orthorhombic MnSn₃Te₄ in Cmmm
functional: r2SCAN+rVV10
elastic modulus c11: 87.4 GPa
elastic modulus c12: 9.6 GPa
elastic modulus c13: 49.0 GPa
elastic modulus c22: 126 GPa
elastic modulus c23: 12.2 GPa
elastic modulus c33: 85.7 GPa

monoclinic PtSnSe₄ in C2/m
functional: HSE06
calculated energy band gap of an isolated layer: 1.55 eV

Ti2MnFe in Fm-3m, neutral Ti vacancy, 32-atom cell, from the pure elements
functional: r2SCAN
remark: doubtful
energy of formation: 3.11 eV

Ba3InAsP2 in Cmce
functional: HSE06
calculated smallest valence-to-conduction band separation at the same k-point: 1.25 eV

AgMnPuO6 in P-31c
functional: r2SCAN+U
total magnetic moment per atom: 0.44 Bohr magnetons per atom

beta-Si₃N₄ in P6₃/m, (Ti_Si–Hᵢ) defect complex
functional: HSE06
trap level Et − Ev (+/0): 2.76 eV
donor ionization energy (+/0): 3.01 eV
acceptor ionization energy (0/-): 3.00 eV
trap depth Ec − Et (0/-): 2.78 eV
trap level Et − Ev (-/2-): 4.59 eV
trap depth Ec − Et (-/2-): 1.19 eV

cubic CuCoMn₄S₈ in F4̄3m
functional: r2SCAN
bulk modulus K: 80 GPa

monoclinic Ge₂PN₃ in P2₁
functional: WC
remark: doubtful: it includes the strain energy of another functional's geometry
mixing energy relative to GeN₂ and GeP₂ in the Pa3̄ structure: 182.9 meV atom⁻¹

hexagonal Mo₄SiC₂P in P6̄m2
functional: r2SCAN
cell parameter a: 3.155 angstrom
c-axis length: 11.85 angstrom
volumetric mass density: 7.591 g/cm³
average nearest-neighbor distance ⟨dNN⟩: 2.249 angstrom

tetragonal Ti₂TaVN₆ in P4mm
functional: r2SCAN
volumetric mass density: 6.34 g/cm³
energy above the lowest-energy combination of other phases: 335 meV atom⁻¹
E_coh: 6.15 eV/atom
density of states at the Fermi level: 0.25 per eV per atom

hexagonal Ta₃GeC₂ in P6₃/mmc
functional: r2SCAN
volume per atom: 13.1 Å³ per atom

trigonal Ni₂Zn₂Ge in P3̄m1
functional: r2SCAN-L
remark: doubtful: the average over energy may be far from the value at the Fermi level itself, and can even change the other way
density of states N(E) averaged over approximately EF ± 0.2 eV: 0.452 states/eV per atom

orthorhombic Mn₂P₄O₁₃ in C222₁
functional: r2SCAN+U
energy separation to the next valence band of the same spin: 0.00 eV

monoclinic CeCmCl₅ in P2₁/m
functional: r2SCAN+U
Cm 5f orbital occupancy per atom: 7.1
centre of the filled Cm 5f band with respect to the valence band maximum: -4.53 eV
3p-projected electron count per Cl site in the occupied bands: 5.4
Cl 3p-band center vs. VBM (occupied states): -5.14 eV

orthorhombic Y₂PdCu₃ in Pmm2
functional: r2SCAN
imaginary part of the interband dielectric function at 0.5 eV: 75
imaginary part of the interband dielectric function at 0.75 eV: 51
imaginary part of the interband dielectric function at 1 eV: 42
imaginary part of the interband dielectric function at 1.25 eV: 28
imaginary part of the interband dielectric function at 1.5 eV: 18
imaginary part of the interband dielectric function at 2 eV: 8.3

TiNiPdZn in I-4m2
functional: r2SCAN
shortest Ni–Zn bond length: 2.64 angstrom
shortest Ti–Ni bond length: 2.64 angstrom
shortest Ti–Pd bond length: 2.64 angstrom

monoclinic Cu₅Si₂S₇ in Cc
functional: r2SCAN
elastic modulus c44: 30.3 GPa
elastic modulus c55: 49.8 GPa
elastic modulus c66: 31.1 GPa
elastic modulus c15: 12.0 GPa
elastic modulus c25: -6.0 GPa
elastic modulus c35: 8.7 GPa

orthorhombic AlNbO₄ in Pnc2, ε_[100] = +2.4%, uniaxial
functional: SevenNet-0 (machine-learned potential)
lowest zone-centre optic mode frequency (negative when imaginary): 116.9 cm^-1

I41/amd LuPO4(100) on Fd-3m Si(111)
functional: r2SCAN+rVV10
closest atomic contact across the interface: 1.89 angstrom

tetragonal Mg₂NiAg in P4/mmm
functional: r2SCAN
3d-projected electron count per Ni site in the occupied bands: 9.1
nickel 3d band centre (filled states only, Fermi level at zero): -1.75 eV
4d-projected electron count per Ag site in the occupied bands: 9.9
silver 4d band centre (filled states only, Fermi level at zero): -5.37 eV

trigonal Hf₆CO in P3̄1c
functional: r2SCAN
total magnetic moment per atom: 0.00 Bohr magnetons per atom

trigonal BaYPt₂P₂ (112̄0) surface in P3̄m1, d_slab = 6.2 Å
functional: v2-sregTM
vacuum work function: 3.67 eV

tetragonal KAg₂SbS₄ in I4̄2m
functional: optB86b-vdW
formation energy: -0.40 eV/atom

orthorhombic CaSc₂O₄ in Cmcm, 300 K
functional: r2SCAN
frequency at 50% cumulative lattice thermal conductivity: 109 cm^-1
frequency at 90% cumulative lattice thermal conductivity: 281 cm^-1